melilite-type Na$_{2}$LiBe$_{2}$F$_{7}$(110) surface, terminated by BeF over 2 F, from the bulk band edges
functional: HSE
surface ionisation energy: 9.77 eV

Cs2S2O7 [C2/c]
functional: r²SCAN
shortest S–O bond length: 1.45 Å
shortest Cs–O bond length: 3.05 Å

Pd$_{2}$Cu$_{5}$Au [I4/mmm, no. 139]
functional: r²SCAN
unscreened plasma frequency: 6.61 eV
rms electron group velocity at E$_{F}$: 8.80 ×10⁵ m/s
λ × ρ$_{0}$: 10.3 ×10⁻¹⁶ Ω m²
minimum plasma frequency: 6.38 eV
maximum plasma frequency: 7.05 eV
product of resistivity and electron mean free path along the most favourable axis: 9.27 ×10⁻¹⁶ Ω m²

BeB$_{2}$O$_{4}$ [I$\bar{4}$2d, no. 122]
functional: r²SCAN
energy relative to competing phases: 124 meV per atom